Sr3AsP (P3m1) was studied in DFT-HSE06 (remark: doubtful: it relaxed to a cell whose proportions differ from the given one's by over 8%), where its highest Γ-point phonon frequency of the simulation cell equals 237.7 cm⁻¹.
SnNa2Cl5F (Cm) was studied in DFT-HSE06, where its highest Γ-point phonon frequency of the simulation cell equals 443.3 cm⁻¹.